At the r²SCAN level, NaAlSnO4 (space group P-6) shows a unit cell volume (21 atoms) of 221.3 Å³.
According to PET-MAD-S 1.6 (machine-learned potential), GaIn$_3$Te$_4$ (space group I-42m, no. 121) has a volume of the unit cell of 511.4 Å³ and a number of formula units Z of 2.
At the GGA-PBEsol level, SrZnAsH (space group P3m1) shows a volume of the unit cell of 71.49 Å³ and a number of formula units Z of 1.
According to vdW-DF, BrISn (space group C2/m, no. 12) has a unit cell volume of 482.4 Å³, a number of formula units Z of 4 and a volume per atom of 40.20 Å³.
According to GGA-PBEsol, MgSe$_2$Te$_2$Zn$_3$ (space group Cmmm, no. 65) has a unit cell volume (16 atoms) of 342.3 Å³.
According to BEEF-vdW, SSe$_3$TiZr (space group P3m1, no. 156) has a conventional cell volume of 151.8 Å³ and a number of formula units Z of 1.
At the r2SCAN+rVV10 level, Be$_2$F$_8$K$_2$Sr (space group R-3m, no. 166) shows a conventional cell volume (hexagonal axes, Z = 3) of 499.2 Å³.
According to PET-MAD-S 1.6 (machine-learned potential), As$_2$AuTi$_6$ (space group P-62m, no. 189) has a conventional cell volume (Z = 1) of 149.3 Å³ and a volume per atom of 16.59 Å³.
According to r²SCAN, Co$_3$MoNi$_3$ (space group Pmmn, no. 59) has a unit cell volume (Z = 4) of 325.4 Å³.
According to r²SCAN, rhombohedral perovskite LaNiO$_3$ has a unit cell volume (hexagonal axes) of 337.8 Å³ and a number of atoms in the cell of 30.
According to GGA-PBEsol, H$_2$O$_7$Ti$_3$ (space group C2/m, no. 12) has a volume of the conventional unit cell of 550.6 Å³ and a number of atoms in the cell of 48.
According to r²SCAN, CGeSi$_6$ (space group Amm2, no. 38) has a unit-cell volume (16 atoms) of 282.9 Å³.
According to BEEF-vdW, CuNbRu$_2$W$_2$ (space group P4mm, no. 99) has a unit-cell volume (Z = 1) of 91.09 Å³ and a volume per atom of 15.18 Å³.
According to GGA-PBE, Ho-211 (BaCuHo$_2$O$_5$) has a unit cell volume (Z = 4) of 498.2 Å³ and a volume per atom of 13.84 Å³.
According to GGA-PBEsol, Ag$_2$HgSTe$_3$Zr (space group Cm, no. 8) has a cell volume V of 476.4 Å³ and a number of formula units Z of 2.
At the LDA level, BAs (space group Fmm2) shows a unit cell volume (8 atoms) of 144.4 Å³ and a volume per atom of 18.05 Å³.
According to SevenNet-0 (machine-learned potential), Mn3Cu4Ge2 (space group P-62m) has a unit cell volume (9 atoms) of 115.4 Å³.
According to GGA-PBEsol, AlPd$_6$Ta (space group P4/mmm, no. 123) has a cell volume V of 116.8 Å³ and a number of atoms in the cell of 8.
At the r²SCAN level, EuFeH$_8$Mg$_2$ (space group P-3m1, no. 164) shows a unit-cell volume of 109.6 Å³, a number of atoms in the cell of 12 and a volume per atom of 9.130 Å³.
According to MACE-MPA-0 (machine-learned potential), MnZr$_2$ (space group I4/mmm, no. 139) has a unit-cell volume (Z = 2) of 111.6 Å³.
At the HISS level, Cd$_5$Hf$_4$Zn$_2$ (space group P2/m, no. 10) shows a volume of the conventional unit cell (Z = 1) of 221.9 Å³.
According to GGA-PBEsol, BeCdSe$_5$Zn$_3$ (space group Imm2, no. 44) has a volume of the unit cell (Z = 2) of 444.6 Å³.
At the r²SCAN level, L12 MnZn$_3$ (space group Pm-3m, no. 221) shows a unit cell volume of 55.28 Å³, a number of atoms in the cell of 4 and a volume per atom of 13.82 Å³.
According to HSE, BaReO3 (space group P63/mmc) has a unit cell volume of 406.2 Å³, a number of atoms in the cell of 30 and a volume per atom of 13.54 Å³.